Crystal; Method; Electron barrier from the lower sheet into the upper [eV]
2D heterostructure WTe₂/PtSSe; r2SCAN+rVV10 with HSE06 band edges; 0.233